Calculated properties

[HSE06] rhombohedral TlSmS2 (thallium samarium sulfide) (space group R-3m, No. 166) (remark: 4f levels left out): calculated band gap Eg = 2.3 eV
[r²SCAN] SrCa2 (space group Pmmn): electric field gradient asymmetry η at the strontium nucleus = 0.16
[r²SCAN+DMFT at 600 K with U = 4 eV and a fixed double counting, paramagnetic] orthorhombic Zr-Fe-Sn compound Zr3Fe4Sn4 (space group Pnma, No. 62), u: 4.0, double counting: fixed, bands: r2scan, kelvin: 600: Eg (DMFT, paramagnetic) = 0.0 eV, largest long-time local moment (z component, paramagnetic DMFT) = 1.97 μ_B, largest equal-time local moment along one axis in DMFT = 2.40 μ_B
[r²SCAN+rVV10] Al2SbTe (space group P-3m1), neutral Te vacancy, Te-rich: E_f = 3.8 eV
[PET-OMat-S (machine-learned potential)] rhombohedral Sc2SeS (space group R-3m, No. 166): average volume per atom = 19 Å3/atom
[HSE06] Rb3AsO4 (space group Pnma), (100) surface, ending in O over 2 Rb, from the bulk band edges: surface EA = 1.2 eV
[r²SCAN+U] orthorhombic Li2Fe2Mo3O12 (lithium iron molybdenum oxide) (space group Pbcn, No. 60): Curie–Weiss θ = -11 K
[r²SCAN+rVV10] trigonal RbAgNbBr6 (rubidium silver niobium bromide) (space group P-31c, No. 163): average volume per atom = 34 Å3/atom
[r²SCAN+rVV10] tetragonal Cs4IO5 (space group I4, No. 79): average electron effective mass = 1.20 m_e
[r²SCAN] tetragonal In2Tl2PtPd3Ba2(111) slab (space group P-4m2, No. 115): vacuum work function = 3.3 eV
[r²SCAN] orthorhombic Na2BO3H (space group Pnma, No. 62): mh* along a = 1.9 m_e, hole effective mass along the c axis = 3.6 m_e, mh* along b = 38 m_e
[r²SCAN] tetragonal Co-Ni-Al compound CoNiAl2 (space group P4/mmm, No. 123): modulus of rigidity (G) = 105 GPa, E-modulus = 263 GPa, Poisson's ratio (μ) = 0.25, density = 6.14 g/cm3, bulk modulus under hydrostatic loading = 178 GPa, elastic anisotropy (universal index) = 0.82
[r²SCAN] tetragonal La-Ni-Zn compound LaNi2Zn2 (space group I4/mmm, No. 139): reflectivity for light of wavelength 450 nm = 61 %, reflectivity for light of wavelength 550 nm = 59 %, reflectivity for light of wavelength 633 nm = 59 %, reflectivity for light of wavelength 650 nm = 59 %
[r²SCAN+rVV10] monoclinic Cu2ZrTe3 (copper zirconium telluride) (space group C2/m, No. 12): EFG tensor eigenvalue Vzz for Zr = -4.81 ×10²¹ V/m², electric field gradient asymmetry η at the zirconium nucleus = 0.10, unsigned quadrupole coupling constant (QCC) of Zr = 20.5 MHz, position of the highest-frequency peak in the zirconium NQR spectrum = 6.13 MHz
[r²SCAN with HSE06's shift] amorphous Na2O-doped SiO2 (7.5 mol% Na2O) (remark: a learned potential made the glass): calculated optical gap E_opt from Tauc extrapolation = 7.043 eV, n at 633 nm = 1.471
[r²SCAN+U] BaSrFeO4 (space group Cmcm): resistivity–mean free path product along the worst axis = 530 ×10⁻¹⁶ Ω m², charge-current spin polarization Pj = 100 %
[r²SCAN+rVV10] V3S(100) (I-42m) on a tungsten carbide (10-10) (P-6m2) substrate: ideal work of separation = 4.62 J/m2, shortest nearest-neighbour distance across the interface = 1.81 Å, contact potential difference Φ(film) − Φ(substrate) = -1.67 eV
[r²SCAN+rVV10] monoclinic Sn4AsSeS2 (space group P2/m, No. 10): number of 5s electrons per tin atom in filled states = 1.8, centroid of the occupied Sn 5s PDOS (EF = 0) = -6.09 eV, number of 5p electrons per tin atom in filled states = 1.8, number of 4s electrons per arsenic atom in filled states = 1.6, centroid of the occupied As 4s PDOS (EF = 0) = -10.76 eV, number of 4p electrons per arsenic atom in filled states = 3.7
[r²SCAN] LaFeN2 (space group P3121): rms thermal displacement of La atoms parallel to c at 298 K = 0.071 Å, u_rms of La perpendicular to c at 298 K = 0.075 Å, rms thermal displacement of Fe atoms parallel to c at 298 K = 0.063 Å, u_rms of Fe perpendicular to c at 298 K = 0.065 Å, rms thermal displacement of N atoms parallel to c at 298 K = 0.083 Å, u_rms of N perpendicular to c at 298 K = 0.088 Å
[r²SCAN + spin-orbit coupling] CuCdAlS3 (space group Cm) (remark: The undoped crystal's own electrons and holes change the coefficient by 10 μV/K or more up to 10¹⁸ per cm³ at 900 K, and the second set's often at heavier doping and lower temperature too. Those values hang on the gap, and on giving electrons and holes the same relaxation time. r2SCAN usually makes a gap too narrow. HSE06 gives these bands a gap of 1.93 eV): 600 K conductivity-to-relaxation-time ratio (undoped) = 0.00022 ×10¹⁸ per Ω m s, 900 K conductivity-to-relaxation-time ratio (undoped) = 0.012 ×10¹⁸ per Ω m s
[Boltzmann equation in r²SCAN] cubic Li2MgSi (lithium magnesium silicide) (space group F-43m, No. 216), temperature: 300: average lattice thermal conductivity at 300 K (r2SCAN) = 3.34 W m⁻¹ K⁻¹, lowest directional κL at 300 K (r2SCAN, phonon BTE) = 3.34 W m⁻¹ K⁻¹, ratio of largest to smallest principal lattice thermal conductivity at 300 K from the phonon Boltzmann equation at the r²SCAN level = 1.00, mean fractional phonon linewidth at T = 300 K from r²SCAN Boltzmann transport calculations = 6.10 %, wave-like tunneling fraction of the lattice thermal conductivity at 300 K from the Boltzmann transport equation with r2SCAN = 17.00 %
[r²SCAN+rVV10] cubic AgRb2PBr6 (space group Fm-3m, No. 225): energy above hull (E_hull) = 23 meV/atom, crystal binding energy relative to isolated atoms = 2.75 eV per atom, density = 4.35 g/cm3
[r²SCAN] rhombohedral BaZnF6 (barium zinc fluoride) (space group R-3m, No. 166) (remark: has imaginary modes; may be too low, without LO-TO splitting): phonon cutoff frequency = 529 cm-1
[r²SCAN] monoclinic GeMoO4 (space group Pc, No. 7): magnetic moment = 0.0 Bohr magnetons per atom